Computed values

Within r2SCAN+rVV10, ordered Ba1.5Sr0.5Pt (space group C2/m, monoclinic) is found to have a single-layer thickness (outermost atoms, center to center) of 3.46 angstrom, a layer-to-layer distance in the crystal of 7.30 angstrom and a minimum interatomic separation between neighbouring layers of 4.73 angstrom.